r²SCAN gives PuCuTlS₃ (Cmcm, #63) an E_hull of 0.0 meV/atom, an atomisation energy per atom of 4.21 eV per atom, a crystallographic density D_x of 7.05 g/cm^3 and a ΔH_f (incl. SOC) of -1.174 eV per atom.
r²SCAN predicts that PdRb₂F₅ (P4/mmm, #123) has an E_hull of 2 meV/atom, an atomisation energy per atom of 3.60 eV per atom and a crystallographic density D_x of 4.00 g/cm^3.
r²SCAN+rVV10 predicts that C10H8BCl2N2 (P-1) has an E_hull of 233 meV/atom, an atomisation energy per atom of 5.15 eV per atom and a crystallographic density D_x of 1.60 g/cm^3.
r²SCAN predicts that CaV2O6 (C2/c) has an E_hull of 7 meV/atom, an atomisation energy per atom of 5.97 eV per atom and a crystallographic density D_x of 2.75 g/cm^3.
r²SCAN+U predicts that Fe₂AcSr₃O₈ (Amm2, #38) has an E_hull of 4 meV/atom, a crystallographic density D_x of 6.33 g/cm^3 and a ΔH_f (incl. SOC) of -2.708 eV per atom.
r²SCAN+U predicts that Sn₂PuInCl₈ (P1̄, #2) has an E_hull of 57 meV/atom and a crystallographic density D_x of 3.78 g/cm^3.
r²SCAN gives Ga₁₂SrO₁₉ magnetoplumbite an E_hull of 0.0 meV/atom, an atomisation energy per atom of 4.98 eV per atom and a crystallographic density D_x of 6.15 g/cm^3.
r²SCAN+rVV10 gives C₂₀H₁₈Br₂O₄ (P1̄, #2) an E_hull of 208 meV/atom, an atomisation energy per atom of 4.97 eV per atom and a crystallographic density D_x of 1.77 g/cm^3.
r²SCAN gives Pu2O5 (C2/c) an E_hull of 31 meV/atom, an atomisation energy per atom of 6.00 eV per atom, a crystallographic density D_x of 8.43 g/cm^3 and a ΔH_f (incl. SOC) of -3.110 eV per atom.
r²SCAN+rVV10 predicts that InBiS₂ (R3m, #160) has an E_hull of 181 meV/atom, an atomisation energy per atom of 3.24 eV per atom, a crystallographic density D_x of 6.02 g/cm^3 and a ΔH_f (incl. SOC) of -0.322 eV per atom.
r²SCAN+rVV10 gives C₁₄H₁₆O₄S (P1̄, #2) an E_hull of 180 meV/atom, an atomisation energy per atom of 4.82 eV per atom and a crystallographic density D_x of 1.51 g/cm^3.
r²SCAN+U predicts that Li₃V₂P₃O₁₂ (P2₁/c, #14) has an E_hull of 5 meV/atom and a crystallographic density D_x of 3.03 g/cm^3.
r²SCAN predicts that PbClF (Pnma, #62) has an E_hull of 15 meV/atom, an atomisation energy per atom of 3.69 eV per atom, a crystallographic density D_x of 6.91 g/cm^3 and a ΔH_f (incl. SOC) of -1.901 eV per atom. When PbClF (P4/nmm) is measured, the formation enthalpy is -534.7 kJ/mol (298 K). When PbClF (matlockite, P4/nmm) is measured, the density is 7.05 g/cm³.
r²SCAN+U+rVV10 predicts that Na₂Co(H₂P₂O₇)₂·4H₂O (P2₁/m, #11) has an E_hull of 16 meV/atom and a crystallographic density D_x of 2.36 g/cm^3.
r²SCAN+rVV10 gives C₂₂H₁₇P (P2₁, #4) an E_hull of 175 meV/atom, an atomisation energy per atom of 5.28 eV per atom and a crystallographic density D_x of 1.36 g/cm^3.
r²SCAN+rVV10 gives In₂Sr₃As₄ (C2/m, #12) an E_hull of 60 meV/atom, an atomisation energy per atom of 3.60 eV per atom and a crystallographic density D_x of 4.92 g/cm^3.